Calculations on Cu2Ag7 (I4/mmm) with r2SCAN yield a unit-cell volume of 287.8 Å³ and a number of formula units Z of 2.
With PET-MAD-S 1.6 (machine-learned potential), we obtain for Ag4AuSnBiSb (I212121, orthorhombic) a volume of the conventional unit cell (32 atoms) of 680.7 Å³.